Computed values

- Ba4GeSi (R-3m): DFT-r2SCAN E_above_hull 34 meV per atom, cohesion energy 3.29 eV per atom, theoretical density 4.21 g/cc